Simulation summary

Task: estimate the PET-MAD-S 1.6 (machine-learned potential) result for hexagonal Zr2Se in P6_3/mmc.
Answer: unit cell volume 132.5 Å³, number of atoms in the cell 6 and volume per atom 22.08 Å³